Computed values

TaPt (Pmma); TM; cell volume 64.11 Å³; number of formula units Z 2
Al1 In1 P2 (P-4m2, no. 115); DFT-PBEsol; unit cell volume 182.3 Å³; number of formula units Z 2
C2 N1 Ta1 Ti2 (P3m1, no. 156); SCAN; conventional cell volume 61.73 Å³; number of atoms in the cell 6; volume per atom 10.29 Å³
GaN (gallium nitride); PET-MAD-S 1.6 (machine-learned potential); unit-cell volume (Z = 2) 45.48 Å³
Cd6Zn2SSe7 (P3m1); DFT (LDA); volume of the conventional unit cell 408.1 Å³; number of formula units Z 1; volume per atom 25.50 Å³
Mn2Fe4GeGa (Amm2); hybrid DFT (HSE06) (remark: doubtful); cell volume V (16 atoms) 224.3 Å³; volume per atom 14.02 Å³
C1 Ge2 Pt3 Ti3 (I-4m2, no. 119); DFT (r2SCAN); unit cell volume 296.2 Å³; number of formula units Z 2
NaIO3 (R3m); vdW-DF3-opt2; volume of the conventional unit cell (hexagonal axes) 257.5 Å³; number of formula units Z 3
Ca1 Cu2 Ge1 Te4 (I-42m, no. 121); hybrid DFT (HSE06); cell volume (Z = 2) 489.2 Å³
K2PdS2 (Immm); DFT (r2SCAN); volume of the unit cell 241.8 Å³; number of formula units Z 2; volume per atom 24.18 Å³
Sr2MgWO6 (strontium magnesium tungstate) (I4/m, no. 87); SevenNet-0 (machine-learned potential); unit-cell volume (20 atoms) 257.9 Å³
Li2MnRuO6 (C2); r2SCAN+U; volume of the unit cell 207.8 Å³; number of atoms in the cell 20; volume per atom 10.39 Å³
RbC8 (rubidium graphite) (P6/mmm, no. 191); DFT-PBE; unit cell volume (9 atoms) 124.9 Å³
LiTlZnSe2 (C2/m); DFT-PBEsol; unit cell volume (20 atoms) 462.3 Å³; volume per atom 23.12 Å³
Ag2 Cu1 In1 (P4/mmm, no. 123); r2SCAN+rVV10; unit cell volume (4 atoms) 66.66 Å³; volume per atom 16.67 Å³
BaPbBe2F8 (C2/m); DFT (r2SCAN); volume of the unit cell 355.7 Å³; number of atoms in the cell 24
C2 Cd1 Sn1 Ti4 (P-6m2, no. 187); mBEEF; volume of the conventional unit cell (8 atoms) 117.7 Å³
SiGe (Cm); DFT-PBEsol; unit cell volume 425.5 Å³; number of formula units Z 10
Cd1 S3 Se3 Sn3 Zn2 (Cm, no. 8); DFT-PBEsol; conventional cell volume 631.6 Å³; number of formula units Z 2; volume per atom 26.32 Å³
La3 Lu1 Se6 (Pnnm, no. 58); HSE06+D3; unit cell volume 1035 Å³; number of atoms in the cell 40; volume per atom 25.88 Å³
Au1 Co1 S2 (P6_3/mmc, no. 194); DFT (LDA); unit cell volume 127.1 Å³; number of atoms in the cell 8
defect stannite zinc gallium selenide; MACE-MPA-0 (machine-learned potential); unit-cell volume 352.2 Å³; number of atoms in the cell 14
As2 Ga4 N1 Sb1 (I-42m, no. 121); DFT-PBEsol; conventional cell volume (Z = 2) 324.3 Å³
Hf1 O6 Pb2 Re1 (C2/m, no. 12); DFT (r2SCAN); unit cell volume 267.4 Å³; number of formula units Z 2